Computed values

Q: What does r²SCAN+D3(BJ) give for Sn4O4TeS3 (I4mm)?
A: The conventional cell volume is 407.9 Å³ and the number of formula units Z is 2.

Task: estimate the PBEsol result for AuCaBaAs (F-43m).
Answer: conventional cell volume (Z = 4) 428.9 Å³ and volume per atom 26.81 Å³

Task: estimate the r²SCAN result for Y3GeSi5 (P-62m).
Answer: conventional cell volume 175.5 Å³, number of atoms in the cell 9 and volume per atom 19.50 Å³

Task: estimate the PET-OMat-S (machine-learned potential) result for zinc-blende Sn0.5Ge0.5.
Answer: conventional cell volume (8 atoms) 239.9 Å³

Task: estimate the PET-OMAD-S (machine-learned potential) result for ZnSn2SeTe2 (P-3m1).
Answer: conventional cell volume 158.2 Å³ and number of formula units Z 1

Task: estimate the rev-vdW-DF2 result for BiC2H2TeCl (P3).
Answer: conventional cell volume 389.1 Å³ and number of atoms in the cell 21

Q: What does WC give for In2AuNi2 (P3m1)?
A: The conventional cell volume (5 atoms) is 83.10 Å³.

Task: estimate the PET-OMat-S (machine-learned potential) result for GePb2 (P-3m1).
Answer: conventional cell volume (12 atoms) 356.0 Å³

Task: estimate the r²SCAN result for Al5Fe6Mn (Cmmm).
Answer: conventional cell volume (Z = 2) 301.9 Å³

Task: estimate the PET-MAD-S 1.6 (machine-learned potential) result for NaCd3 (Pm-3m).
Answer: conventional cell volume (Z = 1) 90.88 Å³

Task: estimate the r²SCAN result for PbSe2O6 (P21/c).
Answer: conventional cell volume (18 atoms) 291.2 Å³

Q: What does PBEsol give for ordered Mg0.2Zn0.8O (C2/m)?
A: The conventional cell volume is 192.7 Å³, the number of atoms in the cell is 20 and the volume per atom is 9.633 Å³.

Q: What does GFN1-xTB (tight binding) give for Ge5Si7 (Cm)?
A: The conventional cell volume is 550.5 Å³, the number of formula units Z is 2 and the volume per atom is 22.94 Å³.

Task: estimate the PBE result for TaVCa2O6 (P4/mmm).
Answer: conventional cell volume 122.9 Å³ and number of formula units Z 1

Task: estimate the HSE06 result for Y7Ni2Se2 (Imm2).
Answer: conventional cell volume (22 atoms) 544.7 Å³

Task: estimate the r²SCAN result for Zn4S2SeTe (P3m1).
Answer: conventional cell volume 360.0 Å³ and number of atoms in the cell 16

Q: What does PBEsol give for MgSiN2 (P3m1)?
A: The conventional cell volume is 43.62 Å³ and the number of atoms in the cell is 4.

Task: estimate the PET-OMat-S+D3(BJ) (machine-learned potential) result for BaSrHf2O6 (P4/mmm).
Answer: conventional cell volume 142.7 Å³, number of formula units Z 1 and volume per atom 14.27 Å³

Task: estimate the PBE result for Na3PS2Se2 (Fmm2).
Answer: conventional cell volume (Z = 4) 759.9 Å³

Task: estimate the r²SCAN result for Ga7Zn4Ca3 (Immm).
Answer: conventional cell volume 526.4 Å³ and number of formula units Z 2

Q: What does r²SCAN give for CuO (P6422)?
A: The conventional cell volume (6 atoms) is 58.50 Å³ and the volume per atom is 9.750 Å³.

Q: What does MACE-MPA-0+D3(BJ) (machine-learned potential) give for alpha-HgI2?
A: The conventional cell volume is 243.1 Å³ and the number of atoms in the cell is 6.

Q: What does r²SCAN give for Mn2YB6 (Immm)?
A: The conventional cell volume (18 atoms) is 164.3 Å³.

Q: What does r²SCAN give for Zn3Cd2CuO6 (R3)?
A: The conventional cell volume (hexagonal axes, 36 atoms) is 470.6 Å³.

Q: What does PET-MAD-S 1.6 (machine-learned potential) give for ordered Si0.25Ge0.75 (P63mc)?
A: The conventional cell volume (8 atoms) is 177.1 Å³.

Task: estimate the r²SCAN result for Co2TaGa (Fm-3m).
Answer: conventional cell volume (Z = 4) 206.6 Å³

Task: estimate the r²SCAN+rVV10 result for xenotime YPO4 (I41/amd).
Answer: conventional cell volume (24 atoms) 284.6 Å³

Q: What does PBEsol give for VRh3 (Pm-3m)?
A: The conventional cell volume (Z = 1) is 52.96 Å³.

Task: estimate the MS-PBEl result for V2GeSi3 (Amm2).
Answer: conventional cell volume 157.4 Å³, number of formula units Z 2 and volume per atom 13.12 Å³

Task: estimate the PBEsol result for Ga2Ir (Immm).
Answer: conventional cell volume (Z = 2) 85.06 Å³

Q: What does WC give for Ti4Al2CN (P-3m1)?
A: The conventional cell volume is 106.5 Å³ and the number of formula units Z is 1.

Task: estimate the r²SCAN result for SrAg2GeSe4 (I222).
Answer: conventional cell volume (Z = 2) 412.2 Å³